Computed values

WOTe7Br5 (Pcca, no. 54) by r²SCAN+rVV10 => field gradient Vzz (W) -16.2 ×10²¹ V/m², field gradient's asymmetry (W) 0.33, field gradient Vzz (O) 0.72 ×10²¹ V/m², field gradient's asymmetry (O) 0.80, quadrupole coupling size (O) 0.444 MHz, highest NQR line (O) 0.121 MHz
AgZnF3 (R-3c, no. 167) by HSE => electronic permittivity 2.66, refractive index 1.63, birefringence 0.008, reflectance below the gap 0.057, electronic polarisability 5.28 Å³ per formula unit
ScZr2P2 (P4/mbm, no. 127) by r²SCAN => quadrupole coupling size (Zr) 24.3 MHz, highest NQR line (Zr) 7.28 MHz, field gradient Vzz (P) 1.43 ×10²¹ V/m², field gradient's asymmetry (P) 0.64
InGaP2 (Pmn21) by PET-MAD-S 1.6 (machine-learned potential) => mean lattice thermal conductivity at 300 K 40.65 W/(m K), mean lattice thermal conductivity at 300 K with a single isotope of each element 41.52 W/(m K)
Lu2MnCo2 (Immm, no. 71), in the unit cell of Y2MnCo2 by MACE-MPA-0 (machine-learned potential) => lowest optical phonon at the zone centre (negative if imaginary) 82.49 cm⁻¹
Ag3IrO4 (P4_122, no. 91) by r²SCAN => mean Bader charge (Ag) 0.63 e, mean Bader charge (Ir) 1.98 e, mean Bader charge (O) -0.96 e
Zn3PI3 (Pm, no. 6) by PET-MAD-S 1.6+D3(BJ) (machine-learned potential) => volume 29.0 Å³ per atom
ordered AgTe0.5Se1.5 (Immm, no. 71) by r²SCAN => plasma frequency 3.22 eV, rms Fermi velocity 6.10 ×10⁵ m/s, resistivity times mean free path 31.2 ×10⁻¹⁶ Ω m², lowest plasma frequency 2.70 eV, highest plasma frequency 3.93 eV, resistivity times mean free path along best axis 24.4 ×10⁻¹⁶ Ω m²
orthorhombic BaSi2, biaxially strained by -1.6% in the (010) plane by PBEsol0 => calculated band gap 1.88 eV; vs measured: unstrained BaSi2 (orthorhombic, BaSi2 type, Pnma): band gap = 1.3 eV (300 K, indirect; one of two listed values)
ZrPt9Al2 (P4/mmm, no. 123) by r²SCAN => field gradient Vzz (Zr) 0.20 ×10²¹ V/m², field gradient's asymmetry (Zr) 0.00, quadrupole coupling size (Zr) 0.852 MHz, highest NQR line (Zr) 0.256 MHz, field gradient Vzz (Al) -0.04 ×10²¹ V/m², field gradient's asymmetry (Al) 0.00
CdZn7S7Se (P3m1, no. 156) by r²SCAN => hole mass (harmonic mean over directions) 0.506 m_e
Mg5(BO3)3F (Pnma, no. 62), V_{F} defect by HSE => transition level above valence band (+1/0) 4.60 eV, transition level below conduction band (+1/0) 2.66 eV, transition level above valence band (0/-1) 5.55 eV, transition level below conduction band (0/-1) 1.71 eV
KSi2P3 (C2/c, no. 15), As_{Si} defect, on the 8f position with (x, y, z) = (0.22, 0.44, 0.63) by r²SCAN with HSE06 band edges => emission width at 300 K (hole capture at charge 0) 0.23 eV
BaSr2Ca9 (P4/mmm) by r²SCAN => electrons per atom (filled shells, Ba 5p) 6.0, band centre from the Fermi level (filled shells, Ba 5p) -14.36 eV
ordered Hf0.5Zr0.5O2 (Pc, no. 7), C_{O}-La_{Zr} pair, long-range-ordered alloy by HSE => net spin moment (charge +1) 0 μB, net spin moment (charge 0) 1 μB, net spin moment (charge -1) 0 μB, net spin moment (charge -3) 0 μB
Ba2MgPt2In3 (Cm) by r²SCAN => plasma frequency 3.05 eV, rms Fermi velocity 4.67 ×10⁵ m/s, resistivity times mean free path 26.2 ×10⁻¹⁶ Ω m², lowest plasma frequency 2.56 eV, highest plasma frequency 3.61 eV, resistivity times mean free path along best axis 19.5 ×10⁻¹⁶ Ω m²
SiB3 (Imma, no. 74), V_{Si} defect, 8h site at (0, 0.15, 0.0), under the most favorable growth conditions for the defect by r²SCAN with HSE06 band edges (remark: further charges may be stable) => formation energy with Fermi level in mid gap 2.86 eV
amorphous Ge39Sb28Se20Te13 by r²SCAN+rVV10 (remark: a learned potential made the glass) => density 5.39 g/cm³
BeO(10-10) [P6_3mc] on a Mo2N(100) [I4_1/amd] substrate by r²SCAN+rVV10 (remark: an idealized interface; this method failed its lab check) => inverse interface capacitance with relaxed ions -1.6 m²/F, added equivalent oxide thickness with relaxed ions -0.5 Å
MgAgGa2 (C2/c, no. 15) by r²SCAN => field gradient Vzz (Ga) 4.70 ×10²¹ V/m², field gradient's asymmetry (Ga) 0.94, quadrupole coupling size (Ga) 19.5 MHz, highest NQR line (Ga) 11.1 MHz
ordered Mg0.4Cd0.6S (R-3m, no. 166), biaxially strained by -1% in the (10-10) plane by GGA-PBEsol (remark: doubtful) => static dielectric constant 22.1
AgBiSCl2 (Cmcm, no. 63) by r²SCAN + spin-orbit coupling (remark: The undoped crystal's own electrons and holes change the coefficient by 10 μV/K or more up to 10¹⁹ per cm³ at 900 K, and the second set's often at heavier doping and lower temperature too. Those values hang on the gap, and on giving electrons and holes the same relaxation time. r2SCAN usually makes a gap too narrow. HSE06 gives these bands a gap of 1.55 eV) => undoped carriers of each sign (600 K) 1.9e+16 per cm³, undoped carriers of each sign (900 K) 7.9e+17 per cm³
K3(CO3)F (R-3c, no. 167), positive charge carriers (holes) by r²SCAN + spin-orbit coupling (remark: The holes are so heavy that they may hop rather than move in bands, which the calculation assumes) => Seebeck coefficient at 900 K (doping 1e+18 per cm³) 794 μV/K, Seebeck coefficient at 900 K (doping 1e+19 per cm³) 595 μV/K, Seebeck coefficient at 900 K (doping 1e+20 per cm³) 396 μV/K, Seebeck coefficient at 900 K (doping 1e+21 per cm³) 194 μV/K
Ba2CoRuO6 (C2/m, no. 12) by r²SCAN+U => elastic constant (C44) 33.8 GPa, elastic constant (C55) 41.9 GPa, elastic constant (C66) 65.7 GPa, elastic constant (C15) 1.7 GPa, elastic constant (C25) 6.0 GPa, elastic constant (C35) 6.9 GPa